- FeMn2Sb2 (Ibam, no. 72): r2SCAN meta-GGA unit cell volume 408.6 Å³, number of formula units Z 4
- Al2CoNi2Nb (Pmma, no. 51): HSE06 hybrid DFT unit cell volume 147.7 Å³, number of formula units Z 2, volume per atom 12.31 Å³
- Bi7Ca12TlGe12O48 (R-3, no. 148): r2SCANh unit cell volume (hexagonal axes, 240 atoms) 3235 Å³
- ordered Sc0.5In0.5N (P4/mmm, no. 123): GGA-PBEsol unit cell volume (4 atoms) 47.51 Å³